[PBEsol] Al5 Cu1 O8 (F-43m, No. 216): unit-cell volume = 517.7 Å³, number of atoms in the cell = 56
[r²SCAN] LuHf2Zr (Pmm2): cell volume V = 95.25 Å³, number of atoms in the cell = 4
[AM05] P1 Ru2 Si1 Sr1 (I4mm, No. 107): cell volume V = 172.8 Å³, number of formula units Z = 2, volume per atom = 17.28 Å³
[r²SCAN] Fe2 Mo5 S8 W1 (P1, No. 1): cell volume V (16 atoms) = 272.1 Å³
[optB86b-vdW] InCl (Fm-3m): unit-cell volume = 255.8 Å³, number of formula units Z = 4
[PBEsol] In2 Ir2 La3 Si2 (P-4m2, No. 115): unit cell volume (Z = 1) = 206.0 Å³, volume per atom = 22.89 Å³
[PBEsol] Hf1 Mo1 N3 V1 (Imm2, No. 44): volume of the conventional unit cell = 120.7 Å³, number of atoms in the cell = 12, volume per atom = 10.06 Å³
[HSE06] ordered GaSb0.875P0.125 (F-43m, No. 216): volume of the unit cell (64 atoms) = 1776 Å³, volume per atom = 27.75 Å³
[r²SCAN] Ag1 La1 O1 Te1 (P4/nmm, No. 129): cell volume (8 atoms) = 179.2 Å³
[SevenNet-l3i5 (machine-learned potential)] N3 V1 W2 (R32, No. 155): unit cell volume (hexagonal axes, Z = 3) = 178.2 Å³, volume per atom = 9.899 Å³
[vdW-DF2] ordered Mg0.75Cd0.25Ge2 (R-3m, No. 166): volume of the conventional unit cell (hexagonal axes, 36 atoms) = 880.7 Å³
[HSE06] MgAgZn2Te4 (Ama2): unit-cell volume (Z = 4) = 984.2 Å³
[r²SCAN] V3InO6 (R3): unit cell volume (hexagonal axes, Z = 3) = 320.6 Å³
[r²SCAN] Zr3MoV2Si3 (Amm2): unit cell volume = 301.3 Å³, number of atoms in the cell = 18
[r2SCAN+rVV10] MgZnSe2 (Cm): volume of the conventional unit cell = 387.0 Å³, number of formula units Z = 4
[MACE-MPA-0 (machine-learned potential)] CdZnO2 (P3m1): cell volume (12 atoms) = 175.2 Å³
[MS-B86bl] Al1 As3 In3 N1 (P3m1, No. 156): unit cell volume (Z = 1) = 192.5 Å³, volume per atom = 24.07 Å³
[r²SCAN] Fe1 La1 N3 Si1 Sr1 Ti1 (P4/nmm, No. 129): conventional cell volume = 240.5 Å³, number of atoms in the cell = 16
[MS1] Mo2 N1 Ta1 (Cmmm, No. 65): cell volume V = 110.2 Å³, number of formula units Z = 2, volume per atom = 13.78 Å³
[PBEsol] Ca5MgSSe5 (Cm): cell volume (24 atoms) = 575.4 Å³
[r²SCAN] Cd8 S6 Se1 Te1 (Pm, No. 6): unit cell volume = 430.3 Å³, number of formula units Z = 1, volume per atom = 26.89 Å³
[SevenNet-l3i5 (machine-learned potential)] Cd2 Pb1 Te3 (Imm2, No. 44): cell volume (12 atoms) = 481.8 Å³
[r²SCAN] InSbS2 (P4/mmm): cell volume V (4 atoms) = 93.04 Å³
[r²SCAN] Fe5 Ni1 (P4/mmm, No. 123): cell volume = 70.50 Å³, number of atoms in the cell = 6, volume per atom = 11.75 Å³
[r²SCAN] Ag5 Al3 (P3m1, No. 156): cell volume V (Z = 1) = 133.7 Å³, volume per atom = 16.72 Å³
[r²SCAN] F6 Mg1 Sn1 (R-3, No. 148): volume of the unit cell (hexagonal axes, Z = 3) = 272.5 Å³, volume per atom = 11.35 Å³
[r²SCAN] Cs1 K2 Nb3 O9 (P3m1, No. 156): volume of the conventional unit cell (Z = 1) = 205.6 Å³
[r²SCAN] Co1 Ge1 Mn1 V1 (P4mm, No. 99): cell volume = 46.69 Å³, number of atoms in the cell = 4
[PBEsol] cubic Li3Bi (Fm-3m): cell volume V (Z = 4) = 293.4 Å³
[r2SCAN+rVV10] orthorhombic OsB2 (Pmmn, No. 59): unit-cell volume (6 atoms) = 54.72 Å³
[HSEsol] wurtzite BeO (P63mc, No. 186): unit cell volume (Z = 2) = 26.84 Å³, volume per atom = 6.710 Å³
[revPBE] K1 O8 Rb1 Tc2 (I-4, No. 82): unit cell volume (24 atoms) = 508.1 Å³, volume per atom = 21.17 Å³